Calculated properties

r²SCAN+rVV10 run on CoSrP (P4/nmm) finished: E_exf = 58.1 meV Å⁻², E_exfoliation = 141 meV atom⁻¹, monolayer density of states at the Fermi level = 0.69 per eV per atom, work function W of the 2D sheet = 3.17 eV, monolayer total magnetic moment = 0.46 μB per formula unit
r²SCAN+rVV10 run on Pm3̄m ScPt₃(111)/P6₃/mmc BN(0001) junction finished: shortest distance across the interface = 2.94 angstrom, interface dipole = 1.05 eV
r²SCAN run on chalcopyrite MgGeAs₂ finished: mean linear expansion coefficient α at 1000 K = 6.4 ×10⁻⁶ K⁻¹, mean linear expansion coefficient α at 1300 K = 6.4 ×10⁻⁶ K⁻¹
r²SCAN run on In₃Pd₂Y₂ (C2/m) finished: real dielectric function ε_1(633 nm) = -3.9, optical dielectric constant (imaginary part, 633 nm) = 15
r²SCAN run on Mg5AgGa4 (P4/mmm) finished: real dielectric function ε_1(633 nm) = -23, optical dielectric constant (imaginary part, 633 nm) = 8.4
r²SCAN run on Zn₃Hf (041) (Cmcm) finished: surface energy per unit area = 1.65 J/m²
r²SCAN run on Mg₂AgTlF₆ (Fm3̄m) finished: mean Bader effective charge Q_B of Tl = 0.88 e, mean Bader effective charge Q_B of Ag = 0.80 e, mean Bader effective charge Q_B of Mg = 1.80 e, mean Bader effective charge Q_B of F = -0.88 e
r²SCAN shifted to the HSE06 gap run on SnZrMg₂O₆ (R3) finished: ordinary refractive index at 589 nm = 1.94, refractive index n in the crystallographic c direction at λ = 589 nm = 1.90